Computed values

- amorphous Zr66Si34: r2SCAN (remark: a learned potential made the glass) density 5.81 g/cm³